r2SCAN meta-GGA run on Ag7VF12 (R-3) finished: stiffness matrix element C11 = 67.0 GPa, stiffness matrix element C12 = 51.1 GPa, stiffness matrix element C13 = 32.3 GPa, stiffness matrix element C33 = 41.9 GPa, stiffness matrix element C44 = 1.0 GPa, stiffness matrix element C14 = 0.1 GPa